Simulation summary

[MACE-MPA-0 (machine-learned potential)] rock-salt CdTe (Fm-3m): unit cell volume = 231.9 Å³, number of formula units Z = 4
[HSE06] Hf₃Ta₅N₈ (Amm2, orthorhombic): unit cell volume (32 atoms) = 347.2 Å³
[r²SCAN] palladium ditelluride (Pa3̄, cubic): unit cell volume (Z = 4) = 297.6 Å³, volume per atom = 24.80 Å³
[MACE-MPA-0+D3(BJ) (machine-learned potential)] Bi₄STe₅ (Cm, monoclinic): unit cell volume = 652.2 Å³, number of formula units Z = 2